compound; space group; case; functional; remark; result
BaCaMg2Ag4; R-3m; -; DFT (r2SCAN); -; "plasma frequency ωp 5.03 eV; root-mean-square Fermi velocity 7.24 ×10⁵ m/s; ρ0 × λ 15.2 ×10⁻¹⁶ Ω m²; smallest principal plasma frequency 2.95 eV; highest plasma frequency ωp in any direction 5.80 eV; figure of merit ρλ along the optimal transport axis 11.8 ×10⁻¹⁶ Ω m²"
monoclinic VSb2F8; C2/c, no. 15; -; r2SCAN+U; -; atomic volume 18.0 Å³ per atom
InSeF; C2/m; -; r2SCAN + spin-orbit coupling; -; "spin splitting ΔEVB 0.00 meV; valence-band spin-splitting constant 0.00 eV Å; energy separation of the spin-split conduction bands 0.00 meV; conduction-band spin-splitting coefficient α 0.00 eV Å"
hexagonal Nb4VN5; P-6m2, no. 187; -; DFT (LDA); -; electronic density of states near the Fermi level (within about 0.2 eV) 0.152 states/eV per atom
rhombohedral KIn3Cr2O14H6; R-3m, no. 166; free carriers (electrons); HSE06 + spin-orbit coupling; The electrons are so heavy that they may hop rather than move in bands, which the calculation assumes; "thermoelectric power at 300 K and a carrier density of 1e+18 cm⁻³ -764 uV/K; thermoelectric power at 300 K and a carrier density of 1e+19 cm⁻³ -565 uV/K; thermoelectric power at 300 K and a carrier density of 1e+20 cm⁻³ -367 uV/K; thermoelectric power at 300 K and a carrier density of 1e+21 cm⁻³ -168 uV/K"
orthorhombic Sr3As4; Fdd2, no. 43; N at the As position, Wyckoff site 16b, x = 0.09, y = 0.33, z = 0.48; hybrid DFT (HSE06); -; "donor level (+1/0) above Ev 0.18 eV; donor level (+1/0) below Ec 0.96 eV"
MgCd2Zn2S5; R3m; -; DFT (r2SCAN); -; "lowest zone-centre optic mode frequency (negative when imaginary) 32.92 cm^-1; lattice thermal conductivity at 300 K, averaged over x, y and z 8.146 W/m-K; κ_lat ⊥ c at 300 K 9.674 W/m-K; κl,avg (300 K, no isotope scattering) 8.447 W/m-K"
monoclinic FeAg2K3Cl9; C2/m, no. 12; -; hybrid DFT (HSE06); -; calculated spin-resolved band gap (one channel) 1.82 eV